First-principles data

| formula | space group | functional | remark | magnetic moment [μB/formula unit] |
|---|---|---|---|---|
| potassium scandium zirconium sulfide K3Sc7Zr3S15 | #8 | PBEsol | - | 0.00 |
| scandium titanium telluride Sc4TiTe3 | #221 | GAM | doubtful; another spin order may be lower | 5.45 |
| Ba2ScSbO6 | Fm-3m | r2SCAN | - | 0.00 |
| LaGd2AcCu2TiO10 | P21 | r²SCAN+U | - | 0.00 |
| Na2WO4 | P2/c | PBE | - | 0.00 |
| Ag-Sn compound Ag4Sn | #87 | r2SCAN | - | 0.00 |
| sodium manganese selenide Na3MnSe4 | #217 | r2SCAN | - | 0.00 |
| L21 MnRh2Sb | - | TM | - | 4.93 |
| KGaAl2SnP4 | #160 | r²SCAN+rVV10 | - | 0.00 |
| YIn7Si8O28 | #5 | r²SCANh | - | 0.00 |
| Cd3CoSe2S2 | #38 | RPBE | another spin order may be lower | 3.00 |
| Co-Cu compound CoCu3 | #166 | PBE | other calculations of this phase find no net moment | 1.57 |